Simulation summary

formula  space group  method  result
Ti4O5  I4/m  r²SCAN+U  unit-cell volume (18 atoms) 190.1 Å³
ZrPdGe  No. 186  optB86b-vdW  unit-cell volume 106.3 Å³; number of formula units Z 2
ZnCdHg2S4  No. 82  optB88-vdW  cell volume V (16 atoms) 401.1 Å³; volume per atom 25.07 Å³
RbLi2PTe4  No. 121  r²SCAN+rVV10  cell volume 511.8 Å³; number of formula units Z 2